Simulation summary

tetragonal BaPt2S3 (P41212, #92), temperature: 300 | Boltzmann equation in r2SCAN | average lattice thermal conductivity at 300 K from the Boltzmann transport equation with r2SCAN: 1.45 W/m·K | lowest directional κ_L at 300 K (r2SCAN, phonon BTE): 1.26 W/m·K | ratio of maximum to minimum directional lattice thermal conductivity at 300 K from the Boltzmann transport equation with the r2SCAN functional: 1.22 | mean relative phonon linewidth at 300 K (r2SCAN): 2.9 % | r2SCAN coherence fraction κ_C/(κ_P + κ_C) at 300 K: 17 %
orthorhombic In4P2Te3 (Imm2, #44), temperature: 300 | Boltzmann equation in r2SCAN+rVV10 | average lattice thermal conductivity at 300 K from the Boltzmann transport equation with r2SCAN: 3.59 W/m·K | lattice thermal conductivity along the least conductive direction at 300 K (dispersion-corrected r2SCAN): 2.10 W/m·K | maximum-to-minimum directional phonon thermal conductivity ratio at 300 K from vdW-corrected r²SCAN: 2.8 | mean phonon Γ/ω (r2SCAN+vdW, 300 K): 0.9 % | fraction of the phonon thermal conductivity carried by interband tunneling at 300 K (r2SCAN BTE): 1.53 %
tetragonal As8Cd3HgMg4Zn4 (I41, #80), temperature: 300 | Boltzmann equation in r2SCAN | average lattice thermal conductivity at 300 K from the Boltzmann transport equation with r2SCAN: 0.48 W/m·K | lowest directional κ_L at 300 K (r2SCAN, phonon BTE): 0.42 W/m·K | ratio of maximum to minimum directional lattice thermal conductivity at 300 K from the Boltzmann transport equation with the r2SCAN functional: 1.20 | mean relative phonon linewidth at 300 K (r2SCAN): 5.4 % | r2SCAN coherence fraction κ_C/(κ_P + κ_C) at 300 K: 62 %
chalcopyrite Sb2SiZn, temperature: 300 | Boltzmann equation in r2SCAN+rVV10 | average lattice thermal conductivity at 300 K from the Boltzmann transport equation with r2SCAN: 21.45 W/m·K | lowest directional κ_L at 300 K (r2SCAN, phonon BTE): 20.63 W/m·K | ratio of maximum to minimum directional lattice thermal conductivity at 300 K from the Boltzmann transport equation with the r2SCAN functional: 1.06 | mean ratio of phonon line width to phonon frequency at 300 K (DFT-BTE, r2SCAN): 0.56 % | fraction of the phonon thermal conductivity carried by interband tunneling at 300 K (r2SCAN BTE): 0.61 %